Calculations on V2Rh3Cu in Cmmm, #65 with DFT-r2SCAN yield a magnetic moment of 0.00 μB/atom.
With DFT-r2SCAN, we obtain for Zr4CN3 in R-3m, #166 a bulk resistivity at room temperature of 16.9 micro-ohm cm.